We ran r2SCAN on SrIr₆Sb₄ (P6̄m2, hexagonal) and found that its magnetic moment per atom is 0.00 Bohr magnetons per atom.

We ran r2SCAN on Au₄SiO₄ (P4₂/nmc, tetragonal) and found that its magnetic moment per atom is 0.00 Bohr magnetons per atom.

When Yb4Sn2O (I4/mmm) is calculated with r2SCAN (remark: the magnetic order is undecided), the magnetic moment per atom is 0.00 Bohr magnetons per atom.

When BaNb₂O₆ (P2₁/c, monoclinic) is calculated with PBE, the magnetic moment per atom is 0.00 Bohr magnetons per atom.